{"formula": "CuMoNb₂", "sg": "P4/mmm, #123", "xc": "OFR2", "unit-cell volume (Z = 1) [Å³]": 62.47}
{"formula": "Nb₃TaN₄", "sg": "P3m1, #156", "xc": "PET-OMAD-S (machine-learned potential)", "unit cell volume [Å³]": 102.5, "number of formula units Z": 1}
{"formula": "indium(III) selenide", "sg": "R3m, #160", "xc": "DFT-r2SCAN", "cell volume (hexagonal axes, 15 atoms) [Å³]": 424.9}
{"formula": "Al₃PAs₂", "sg": "Imm2, #44", "xc": "DFT-PBEsol", "unit cell volume [Å³]": 264.8, "number of formula units Z": 2}
{"formula": "Ni₃Ge", "sg": "I4/mmm, #139", "xc": "PET-OMat-S (machine-learned potential)", "volume of the unit cell (Z = 2) [Å³]": 91.05}
{"formula": "W2CoNi", "sg": "Pmmm", "xc": "DFT (LDA)", "unit cell volume (4 atoms) [Å³]": 50.41, "volume per atom [Å³]": 12.60}
{"formula": "In2Ga2Te3S", "sg": "Cm", "xc": "DFT-PBEsol", "remark": "doubtful: the cells may differ in a second way, such as a distortion that only some of them made, so their differences needn't come from the stated change", "conventional cell volume [Å³]": 433.6, "number of formula units Z": 2}
{"formula": "HfZrTiGeO8", "sg": "I-4", "xc": "MACE-MPA-0+D3(BJ) (machine-learned potential)", "unit cell volume (24 atoms) [Å³]": 257.0, "volume per atom [Å³]": 10.71}
{"formula": "SnTiHfSiO₈", "sg": "I4̄m2, #119", "xc": "DFT-PBEsol", "unit cell volume [Å³]": 271.2, "number of atoms in the cell": 24}
{"formula": "GaBAsSb", "sg": "R3m, #160", "xc": "PET-OMat-S (machine-learned potential)", "unit cell volume (hexagonal axes) [Å³]": 246.1, "number of atoms in the cell": 12, "volume per atom [Å³]": 20.51}
{"formula": "wurtzite boron phosphide", "xc": "PBEsol+D3", "unit cell volume [Å³]": 45.80, "number of formula units Z": 2}
{"formula": "Pd2SnSb", "sg": "P-6m2", "xc": "DFT-r2SCAN", "conventional cell volume [Å³]": 81.20, "number of atoms in the cell": 4, "volume per atom [Å³]": 20.30}
{"formula": "Tm26S33", "sg": "Cm", "xc": "DFT-r2SCAN", "cell volume (118 atoms) [Å³]": 2636}
{"formula": "LiCsBr₂", "sg": "I4̄2d, #122", "xc": "DFT-r2SCAN", "volume of the conventional unit cell (16 atoms) [Å³]": 550.2, "volume per atom [Å³]": 34.39}
{"formula": "Bi₃Pd₅", "sg": "Cmcm, #63", "xc": "DFT-r2SCAN", "cell volume [Å³]": 618.6, "number of formula units Z": 4}
{"formula": "NiTa2O6", "sg": "P42/mnm", "xc": "DFT-r2SCAN", "volume of the conventional unit cell [Å³]": 203.0, "number of atoms in the cell": 18}
{"formula": "Ta₇Nb₃", "sg": "C2/m, #12", "xc": "DFT-PBEsol", "conventional cell volume (20 atoms) [Å³]": 352.1, "volume per atom [Å³]": 17.61}
{"formula": "Au3AgBi2", "sg": "I4/mmm", "xc": "DFT-HSE06", "cell volume V (Z = 2) [Å³]": 289.7, "volume per atom [Å³]": 24.14}
{"formula": "Ni₄ScSi₃", "sg": "Amm2, #38", "xc": "DFT-r2SCAN", "cell volume V [Å³]": 1992, "number of atoms in the cell": 160}
{"formula": "Be₂TeO", "sg": "Cmmm, #65", "xc": "DFT (LDA)", "unit cell volume (16 atoms) [Å³]": 219.8}
{"formula": "HfEuGe₂O₇", "sg": "C2, #5", "xc": "DFT-r2SCAN", "cell volume (Z = 2) [Å³]": 302.5}
{"formula": "Bi₂Al₉CaSb₇Te", "sg": "R3m, #160", "xc": "r²SCANh", "volume of the conventional unit cell (hexagonal axes) [Å³]": 1809, "number of atoms in the cell": 60, "volume per atom [Å³]": 30.15}
{"formula": "niobium(III) oxide", "sg": "C2/c, #15", "xc": "DFT-r2SCAN", "unit cell volume (Z = 4) [Å³]": 226.0, "volume per atom [Å³]": 11.30}
{"formula": "PtRh", "sg": "R-3m", "xc": "DFT-r2SCAN", "unit-cell volume (hexagonal axes, Z = 3) [Å³]": 87.08}